Simulation summary

Calculations on SrAgGaSn2 in I-4m2, No. 119 with r²SCAN yield a plasma energy ħω_p of 3.31 eV, a r.m.s. Fermi speed of 6.70 ×10⁵ m/s, an interconnect figure of merit ρλ of 32.5 ×10⁻¹⁶ Ω m², a minimum plasma frequency of 2.91 eV, a max. plasma freq. of 3.48 eV and a resistivity × MFP along the best axis of 29.8 ×10⁻¹⁶ Ω m².
Calculations on Sc4NbS8 in R-3m with r²SCAN yield a max. atomic moment of 0.30 μB, a saturation magnetisation μ_0M_s of 0.00 T, a magnitude of the spin polarisation of the Fermi-level density of states of 0.00 % and a lowest energy among non-FM spin configurations, referenced to FM of -5 meV per magnetic atom.
With PBEsol+U, we obtain for Ba2CaReO6 in P-1, No. 2 a total (electronic + ionic) dielectric constant of 29.4.
With r²SCAN, we obtain for Ba3In2O6 in I4/mmm (remark: without LO-TO splitting) a top zone-centre optical mode of 566 cm-1.
With r²SCAN, we obtain for Zr3Pd12In in P4/mmm, No. 123 a number of electrons in occupied 4d states per Zr atom of 2.8, an EF-referenced center of mass of the occupied Zr 4d partial DOS of -3.32 eV, a number of electrons in occupied 4d states per Pd atom of 9.3, an EF-referenced center of mass of the occupied Pd 4d partial DOS of -3.21 eV, a number of electrons in occupied 5s states per In atom of 1.2 and an EF-referenced center of mass of the occupied In 5s partial DOS of -5.76 eV.
Calculations on Ba3In2Sn4 in C2/m, No. 12 with r²SCAN yield a shear modulus of 20.6 GPa, a Young's modulus of 51.7 GPa, a negative ratio of transverse to axial strain of 0.26, a mass density of 5.96 g/cm3, a B of 34.5 GPa and a universal elastic anisotropy (AU) of 1.0.
With r²SCAN+rVV10 with HSE06 band edges, we obtain for a fcc Pt(100)/cubic KMgF3(100) Schottky contact (remark: this method failed a lab check: a barrier's change between two metals on one substrate) an n-SBH of 5.24 eV and a p-SBH of 4.56 eV.
With r²SCAN+U, we obtain for Fe(NH3)2PO4 in P2_1/c, No. 14 a bulk modulus B0 of 58 GPa.
Calculations on Ba8BiP4 in C2/m, No. 12 with r²SCAN+rVV10 yield a C44 of 5.2 GPa, a C55 of 5.6 GPa, a C15 of 1.2 GPa, a C25 of 0.6 GPa and a C35 of 1.8 GPa.
Calculations on the (11-1) surface of ZnRuO4 in P2/c with r²SCAN yield a γ_surf of 0.65 J/m2.
With r²SCAN, we obtain for Hf3NiCu2Zn3 in P-62m, No. 189 a L* (CIELAB colour) of 81, an a* of -4, a b* (CIELAB color) of 1 and a CIE 1976 a,b chroma of 4.
With r²SCAN+rVV10, we obtain for cubic PtSn2(110)/tetragonal HgCdTe2(100) [zincblende (110)] (remark: this method failed a lab check: work of separation) a work of separation W_sep of 0.67 J/m2.
Calculations on CaZn2N2 in P-3m1, No. 164 with HSEsol yield a ΔEf of -0.50 eV atom⁻¹.
Calculations on C12H18Dy2N2NiO20 in P-1 with r²SCAN+U+rVV10 yield a H–O nearest-neighbor distance of 0.97 angstrom, a N–H nearest-neighbor distance of 1.01 angstrom, a H–C nearest-neighbor distance of 1.09 angstrom, a C–O nearest-neighbor distance of 1.25 angstrom, a Ni–O nearest-neighbor distance of 2.05 angstrom and a Dy–O nearest-neighbor distance of 2.25 angstrom.
Calculations on tetradymite-type Sb2Te2Se in R-3m, No. 166 with r²SCAN+rVV10 yield an energy offset between the first and second valence bands of 1.34 eV.
Calculations on NaNp5S8 in I-4, No. 82 with r²SCAN shifted to the HSE06 gap yield a real part of the refractive index at 589 nm with the electric field perpendicular to c of 3.54 and a refractive index at 589 nm for light polarized along c of 3.83.
With r²SCAN, we obtain for BaInF5 in P212121 a distance to the convex hull of 36 meV atom⁻¹, a cohesion energy of 4.68 eV atom⁻¹ and a mass density of 5.79 g/cm3.
Calculations on Sr2(CN2)I2 in C2/m with r²SCAN+rVV10 shifted to the HSE06 gap yield a direct optical absorption onset E_onset at 1 μm⁻¹ of 5.38 eV, a computed blueshift of the absorption onset from the bandgap of 0.38 eV, a direct optical absorption onset E_onset at 10 μm⁻¹ of 5.62 eV, a direct optical absorption coefficient α at λ = 589 nm of 0.00 per μm and an ideal solar cell efficiency for a 0.5 μm thick absorber with direct absorption only of 0.0 %.
With r²SCAN, we obtain for Lu5Pt3 in P6_3/mcm, No. 193 a L* (CIELAB colour) of 79, an a* of 1, a b* (CIELAB color) of 5 and a CIE 1976 a,b chroma of 5.
With r²SCAN+rVV10 shifted to the HSE06 gap, we obtain for C5H9N2O8Yb in C2221 a direct optical absorption onset E_onset at 1 μm⁻¹ of 4.84 eV, a computed blueshift of the absorption onset from the bandgap of 0.02 eV, a direct optical absorption onset E_onset at 10 μm⁻¹ of 9.17 eV, a direct optical absorption coefficient α at λ = 589 nm of 0.00 per μm and an ideal solar cell efficiency for a 0.5 μm thick absorber with direct absorption only of 0.0 %.
Calculations on Au5Zn2 in Ibam, No. 72 with r²SCAN yield an Au–Zn nearest-neighbor distance of 2.65 angstrom and a shortest Au–Au distance of 2.76 angstrom.
With r²SCAN+rVV10, we obtain for C12H9Cl4NO2 in P-1, No. 2 a distance to the convex hull of 252 meV atom⁻¹, a cohesion energy of 4.85 eV atom⁻¹ and a mass density of 1.78 g/cm3.
Calculations on K3BiSe3 in P2_13, No. 198 with r²SCAN+rVV10 yield an electron density-of-states effective mass of 7.0 m0, a NC (300 K) of 4.6e+20 cm^-3, an energy separation between the two lowest conduction bands of 0.00 eV, an effective mass (holes) of 7.5 m0, a density of states effective mass of holes of 13 m0 and a 300 K effective density of valence-band states NV of 1.2e+21 cm^-3.
Calculations on BaMnCl6 in C2/c, No. 15 with HSE06 yield a largest unsigned sphere-projected magnetic moment among manganese sites of 3.16 μB.
With r²SCAN, we obtain for PrCdGa in P-62m, No. 189 a R(450 nm) of 59 %, a R(550 nm) of 60 %, a R(633 nm) of 55 % and a R(650 nm) of 55 %.
With r²SCAN, we obtain for K3Ca2OsO6 in C2/m, No. 12 a distance to the convex hull of 0.0 meV atom⁻¹, a cohesion energy of 4.76 eV atom⁻¹, a mass density of 4.55 g/cm3 and a formation energy with SOC of -2.103 eV atom⁻¹.
With SCAN+rVV10, we obtain for Fe2Si in P-3m1 (+0.75% shear strain between [0001] and [11-20]) (remark: doubtful) a computed bandgap energy of 0.00 eV.
With r²SCAN, we obtain for MgAuAs in Pnma a magnetic moment per atom of 0.00 μ_B/atom.
With r²SCAN+D3(BJ), we obtain for TaPt2Se3Te3 in Cm, No. 8 (at 2 gigapascals) a longest Ta bond length in the first coordination shell of 2.823 angstrom and a volume strain εV of -5.366 %.
Calculations on orthorhombic MgTe2O5(110)/tetragonal CuInSe2(101) with r²SCAN+rVV10 yield a work of separation W_sep of 0.542 J/m2, a minimum interfacial distance of 2.18 angstrom and an interfacial dipole of -0.546 eV.
Calculations on ordered In0.5Ga0.25Al0.25Sb in P-4m2, No. 115 with LDA yield a ΔEf of -0.09 eV atom⁻¹.
With r²SCAN, we obtain for Y4Ge2C in Cmce, No. 64 an absorptive part of the interband relative permittivity at 3 eV of 10 and an absorptive part of the interband relative permittivity at 5 eV of 7.7.